[DFT-HSE06] Cu₂ZnSiSe₃Te (space group Cm), neutral Zn-on-Si antisite defect (Zn(Si)), supercell size: 32 atoms, reference: pure elements (remark: doubtful: it includes the strain energy of another functional's geometry): defect formation energy = 0.82 eV